Calculated properties

compound & symmetry & system & functional & result \\
\hline
6H-CsMnF3 & - & - & r2SCAN+U & formation energy -3.02 eV/atom \\
TlPbMnBr5 & C2/c & - & hybrid DFT (HSE06) & sizes of the largest moments within atomic spheres (Mn) 4.43 μB \\
Sr2Au5Zn2 & P4/mmm & - & DFT (r2SCAN) & resistivity times mean free path along worst axis 21.1 ×10⁻¹⁶ Ω m² \\
Co2GeP & P2_1/c & (10-1) facet, without spin polarization & DFT (r2SCAN) & surface energy 1.84 J/m2 \\
Hf2MoCo & P4/mmm & - & DFT (r2SCAN) & mean Bader basin volume (Hf) 14.5 Å³; mean Bader basin volume (Mo) 20.7 Å³; mean Bader basin volume (Co) 18.0 Å³ \\
ordered GaSe0.5S0.5 & P-3m1 & - & r2SCAN+rVV10 & field gradient Vzz (Se) -6.58 ×10²¹ V/m²; field gradient's asymmetry (Se) 0.00; field gradient Vzz (S) -7.35 ×10²¹ V/m²; field gradient's asymmetry (S) 0.00; quadrupole coupling size (S) 12.3 MHz; highest NQR line (S) 6.17 MHz \\
Fr4NaHg3F12 & Im-3m & - & DFT (r2SCAN) & field gradient Vzz (Fr) -1.85 ×10²¹ V/m²; field gradient's asymmetry (Fr) 0.00; field gradient Vzz (Na) 0.00 ×10²¹ V/m² \\
NaV(SO4)2 & C2/m & at 300 K & r2SCAN+U & median speed (heat carriers along the worst direction) 1.4 km/s \\